At the DFT (r2SCAN) level, VMn5RhIr5Pd (I4mm) shows a unit cell volume of 357.2 Å³ and a number of formula units Z of 2.